Computed values

According to r2SCAN+rVV10, the strontium zinc arsenide SrZn3As3 (P63/m) has a wavelength at the reflectance minimum of 660 nm and a dip reflectivity R_dip of 15 %.
According to r2SCAN, intermetallic Ba4SrAu5 (P4/mmm) has a wavelength at the reflectance minimum of 430 nm and a dip reflectivity R_dip of 15 %.
At the r2SCAN level, the sodium palladium oxide NaPd3O4 (Pm-3n) shows a wavelength at the reflectance minimum of 460 nm and a dip reflectivity R_dip of 34 %.
According to r2SCAN, intermetallic ScAu2Al2 (P4/nmm) has a wavelength at the reflectance minimum of 510 nm and a dip reflectivity R_dip of 48 %.
According to r2SCAN, Hf2ZrIrAu2Ga3 (Amm2) has a wavelength at the reflectance minimum of 550 nm and a dip reflectivity R_dip of 47 %.
At the r2SCAN level, intermetallic Sc4Co2NiGa (R-3m) shows a wavelength at the reflectance minimum of 400 nm and a dip reflectivity R_dip of 42 %.
According to r2SCAN+U, the strontium titanium niobium oxide Sr2TiNbO6 (P4/mmm) has a wavelength at the reflectance minimum of 660 nm and a dip reflectivity R_dip of 0.0 %.
According to r2SCAN, the strontium calcium palladium phosphide SrCaPd2P2 (P-3m1) has a wavelength at the reflectance minimum of 460 nm and a dip reflectivity R_dip of 39 %.